Simulation summary

## Cd8Zn23FeTe32 in P-42m
r2SCAN+rVV10 results
unit cell volume (Z = 1): 1898 Å³

## In₂Nb₃S₆ in No. 155
r2SCAN+rVV10 results
unit cell volume (hexagonal axes): 710.2 Å³
number of formula units Z: 3

## Fe₂Ni in No. 139
PW91 results
unit cell volume: 69.40 Å³
number of atoms in the cell: 6

## LiBa2AuAs2 in P-6m2
r2SCAN results
unit cell volume (6 atoms): 165.8 Å³

## HfPtCu in Cmcm
r2SCAN results
unit cell volume: 197.2 Å³
number of formula units Z: 4
volume per atom: 16.43 Å³

## Ag5SbO4Se in P4/nmm
MACE-MPA-0 (machine-learned potential) results
unit cell volume: 399.1 Å³
number of formula units Z: 2

## Cs₃TlTe₂O₈ in No. 164
r2SCAN results
unit cell volume: 319.5 Å³
number of formula units Z: 1
volume per atom: 22.82 Å³

## Nb₃W in No. 225
PBEsol results
unit cell volume: 270.9 Å³
number of formula units Z: 4

## GdErV₂O₈ in No. 119
PET-OMat-S (machine-learned potential) results
unit cell volume: 332.2 Å³
number of formula units Z: 2

## ZrCo₅ in No. 216
LDA results
unit cell volume: 280.3 Å³
number of atoms in the cell: 24
volume per atom: 11.68 Å³

## Mg2GeTiO6 in P4/mmm
PBEsol results
unit cell volume (Z = 1): 105.2 Å³
volume per atom: 10.52 Å³

## Ti₄MnCu₃ in No. 123
r2SCAN results
unit cell volume: 112.2 Å³
number of atoms in the cell: 8
volume per atom: 14.02 Å³

## K₂Ti₅O₈N₂ in No. 12
r2SCAN+rVV10 results
unit cell volume: 413.4 Å³
number of atoms in the cell: 34

## Nb12PtGa3 in Pmmm
r2SCAN results
unit cell volume: 275.5 Å³
number of formula units Z: 1

## HgIn2PbBr4 in C2/m
PBEsol results
unit cell volume: 496.5 Å³
number of formula units Z: 2

## TcNBr in No. 187
rVV10 results
unit cell volume: 89.28 Å³
number of formula units Z: 2

## LiCa₇Mg₁₆F₄₈ in No. 1
r2SCAN results
unit cell volume (Z = 1): 927.4 Å³
volume per atom: 12.88 Å³

## Cu₃PAs in No. 187
PET-MAD-S 1.6 (machine-learned potential) results
unit cell volume: 85.27 Å³
number of atoms in the cell: 5

## CsAgC₂ in No. 123
LDA results
unit cell volume: 110.8 Å³
number of formula units Z: 1
volume per atom: 27.70 Å³

## Ca₂TiPt₇As₃ in No. 119
r2SCAN results
unit cell volume: 469.6 Å³
number of atoms in the cell: 26

## Na2PtGe3 in P63/mmc
r2SCAN results
unit cell volume (12 atoms): 217.0 Å³

## AgCuRe₂O₈ in No. 12
r2SCAN+rVV10 results
unit cell volume (Z = 2): 365.8 Å³

## In₄NSb₃ in No. 38
LDA results
unit cell volume: 450.5 Å³
number of formula units Z: 2

## eta-AuSn₄ in No. 68
PBE results
unit cell volume (Z = 4): 527.0 Å³